Calculated properties

r²SCAN run on Pb2UTeO8 [P21/c], at 300 K finished: frequency at 50% cumulative lattice thermal conductivity = 41 cm^-1, frequency at 90% cumulative lattice thermal conductivity = 233 cm^-1
r²SCAN run on Zn3MoN4 [Pmn21], at 600 K finished: frequency at 50% cumulative lattice thermal conductivity = 63 cm^-1, frequency at 90% cumulative lattice thermal conductivity = 144 cm^-1
r²SCAN run on C14 Be2Cr, at 600 K finished: frequency at 50% cumulative lattice thermal conductivity = 135 cm^-1, frequency at 90% cumulative lattice thermal conductivity = 431 cm^-1
r²SCAN run on NbRhO4 [P2/c], at 300 K finished: frequency at 50% cumulative lattice thermal conductivity = 78 cm^-1, frequency at 90% cumulative lattice thermal conductivity = 212 cm^-1
r²SCAN run on Ti3O3N2 [Cm], at 600 K finished: frequency at 50% cumulative lattice thermal conductivity = 81 cm^-1, frequency at 90% cumulative lattice thermal conductivity = 262 cm^-1
r²SCAN run on ZnBeS2 [P3m1], at 600 K finished: frequency at 50% cumulative lattice thermal conductivity = 67 cm^-1, frequency at 90% cumulative lattice thermal conductivity = 203 cm^-1
r²SCAN run on RuErBa2O6 [Fm-3m], at 600 K finished: frequency at 50% cumulative lattice thermal conductivity = 78 cm^-1, frequency at 90% cumulative lattice thermal conductivity = 193 cm^-1
r²SCAN run on Sc3O2F5 [Pnma], at 600 K finished: frequency at 50% cumulative lattice thermal conductivity = 95 cm^-1, frequency at 90% cumulative lattice thermal conductivity = 298 cm^-1